First-principles data

We ran r2SCAN+rVV10 on AuSbS<sub>3</sub> (P2<sub>1</sub>/c) and found that its bulk modulus is 18 GPa. When Ag<sub>5</sub>Ga<sub>2</sub> (C2/c) is calculated with r2SCAN+rVV10, the bulk modulus is 104 GPa. When C<sub>7</sub>H<sub>7</sub>N<sub>3</sub>O<sub>2</sub>S (P-1) is calculated with r2SCAN+rVV10, the bulk modulus is 15 GPa. We ran PBEsol on CuGa<sub>2</sub>AsTe<sub>2</sub> (I-4m2) and found that its bulk modulus is 59 GPa.